First-principles data

At the DFT (r2SCAN) level, CuIn4Ir [P4/mmm] shows a volume of the unit cell of 126.7 Å³ and a number of formula units Z of 1.

At the r2SCAN+rVV10 level, Cl6In3Sc [P21/c] shows a cell volume V of 1112 Å³, a number of formula units Z of 4 and a volume per atom of 27.80 Å³.

According to DFT (r2SCAN), KMo2O5 [Pnma] has a unit cell volume (32 atoms) of 446.1 Å³.

According to DFT-PBE, rock salt CoO has a volume of the conventional unit cell (Z = 4) of 73.92 Å³.

According to hybrid DFT (HSE06), B2InMo4P [P-6m2] has a cell volume of 109.6 Å³ and a number of atoms in the cell of 8.

At the DFT (r2SCAN) level, HfO2 [Pbca] shows a unit-cell volume of 277.2 Å³ and a number of formula units Z of 8.

At the rigid-ion Morse (force field) level, CaZn3O4 [Amm2] shows a unit cell volume (16 atoms) of 220.0 Å³.

According to PBE0, BiF4Tl [P21/m] has a conventional cell volume (Z = 2) of 203.3 Å³.

According to DFT-PBE, AuCu3Sb4 [P2/m] has a unit cell volume of 170.6 Å³, a number of atoms in the cell of 8 and a volume per atom of 21.33 Å³.

According to DFT (r2SCAN), KBaOF [R3m] has a cell volume V (hexagonal axes) of 250.8 Å³ and a number of atoms in the cell of 12.

At the DFT-PBEsol level, Ca3Ga4Mg2 [C2/m] shows a unit-cell volume (Z = 2) of 419.0 Å³ and a volume per atom of 23.28 Å³.

At the DFT (LDA) level, CsICl6 [R-3m] shows a volume of the unit cell (hexagonal axes) of 688.8 Å³ and a number of formula units Z of 3.

According to DFT-PBEsol, N4Ti3Zr [C2/m] has a cell volume V of 159.3 Å³ and a number of formula units Z of 2.

At the PET-OMat-S (machine-learned potential) level, BaH2 [Fm-3m] shows a volume of the conventional unit cell of 255.9 Å³ and a number of atoms in the cell of 12.

At the PET-OMAD-S (machine-learned potential) level, AuCu2 [P-3m1] shows a unit cell volume (3 atoms) of 40.79 Å³.

At the r2SCAN+rVV10 level, K4N3P [R3] shows a cell volume (hexagonal axes, 24 atoms) of 475.4 Å³.